DFT results

When Cs3KMoWO8 in P3m1 is calculated with DFT-PBEsol, the unit cell volume is 300.9 Å³, the number of formula units Z is 1 and the volume per atom is 21.49 Å³. We ran DFT-PBE on cubic BaPbO3 in Pm-3m and found that its conventional cell volume is 81.91 Å³, its number of atoms in the cell is 5 and its volume per atom is 16.38 Å³. We ran HSE06+D3 on monoclinic Bi₄TeSe₃S₂ in Cm and found that its unit cell volume is 580.4 Å³ and its number of formula units Z is 2. We ran DFT-PBE on triclinic NaGd₂F₇ (sodium gadolinium fluoride) in P1̄ and found that its unit-cell volume (Z = 2) is 272.4 Å³.